Calculated properties

## Fe3PdO in #221
SCAN results
cell volume (Z = 1): 58.32 Å³

## layered perovskite Sr2MoO4 in I4/mmm
SevenNet-l3i5 (machine-learned potential) results
unit cell volume: 209.9 Å³
number of atoms in the cell: 14

## Na2SiO3 in #36
SOGGA results
volume of the conventional unit cell: 309.2 Å³
number of atoms in the cell: 24

## ScCr2As2 in #129
r2SCAN+rVV10 results
unit-cell volume (Z = 8): 696.8 Å³
volume per atom: 17.42 Å³

## Li5Sn in #63
r2SCAN meta-GGA results
cell volume: 425.0 Å³
number of formula units Z: 4
volume per atom: 17.71 Å³

## SiGe7 in #215
PET-MAD-S 1.6 (machine-learned potential) results
volume of the conventional unit cell (8 atoms): 180.4 Å³

## Ge4SSe3 in #123
vdW-DF results
cell volume V: 196.5 Å³
number of formula units Z: 1

## LaLuScAlO6 in #146
r2SCAN meta-GGA results
volume of the conventional unit cell (hexagonal axes, 30 atoms): 382.0 Å³

## Pb3Sn2S4Se in R3m
DFT (PBEsol) results
conventional cell volume (hexagonal axes, Z = 3): 760.0 Å³

## BaPbZr2O6 in Pmm2
SevenNet-l3i5 (machine-learned potential) results
unit cell volume (Z = 1): 153.7 Å³

## PbZnHg2S4 in #121
PET-MAD-S 1.6 (machine-learned potential) results
unit-cell volume (Z = 2): 414.8 Å³

## CaMgSe2 in #123
r2SCAN meta-GGA results
volume of the conventional unit cell: 94.24 Å³
number of formula units Z: 1
volume per atom: 23.56 Å³